According to DFT-r2SCAN, intermetallic Y6Ir5 in Immm, No. 71 has an Y 4d partial density of states at the Fermi level per eV per Y atom of 0.40 and an Ir 5d partial density of states at the Fermi level per eV per Ir atom of 0.21.
According to DFT-r2SCAN, Ti6CrRh5 in Cmmm has a volume-specific absorption cross-section σ_abs/V of a small sphere in H₂O (400–700 nm) of 12 μm²/μm³ and a volume-specific absorption cross-section σ_abs/V of a small sphere in H₂O (700–1350 nm) of 4.3 μm²/μm³.
At the DFT-r2SCAN level, samarium platinum germanide (Sm2Pt3Ge5) in Ibam, No. 72 shows a formation energy of -0.9 eV/atom.
At the PET-OMat-S (machine-learned potential) level, TiLa4PS2 in P2/m, No. 10 shows a frequency of the lowest Γ-point optical mode (negative values denote imaginary frequencies) of 48.85 cm⁻¹.
According to r2SCAN+U, TiLuO3 perovskite has a 2p-projected electron count per O site in the occupied bands of 5.0 and a centre of gravity of the occupied O 2p states with respect to the top of the valence band of -5.06 eV.
At the r2SCAN+rVV10 level, PdVTe6 in P-1 shows an unsigned quadrupole coupling constant (QCC) of V of 2.92 MHz and a highest V NQR frequency of 0.560 MHz.
According to r2SCAN+rVV10, mercury beryllium telluride (HgBeTe2) in I-42d, No. 122 has a calculated min. direct gap of 1.46 eV.
According to DFT-r2SCAN, magnesium cadmium indium sulfide (MgCdIn4S8) in R3m, No. 160 has a zz component of the Mg electric-field-gradient tensor in its principal axis system of -0.032 ×10²¹ V/m², a η_Q(Mg) of 0.00, an unsigned quadrupole coupling constant (QCC) of Mg of 0.153 MHz, a highest Mg NQR frequency of 0.046 MHz, a zz component of the Cd electric-field-gradient tensor in its principal axis system of 3.74 ×10²¹ V/m² and a η_Q(Cd) of 0.00.